| Formula | Space group | Functional | 5s orbital population per Te atom (occupied states) | Normalized first moment of the occupied Te 5s projected density of states about the VBM [eV] | 5p orbital population per Te atom (occupied states) | Normalized first moment of the occupied Te 5p projected density of states about the VBM [eV] | 3p orbital population per S atom (occupied states) | Normalized first moment of the occupied S 3p projected density of states about the VBM [eV] |
|---|---|---|---|---|---|---|---|---|
| Bi$_2$Sn$_2$Te$_2$S$_3$ | P-3m1 | r2SCAN+rVV10 | 1.9 | -11.07 | 4.3 | -2.64 | 4.6 | -3.33 |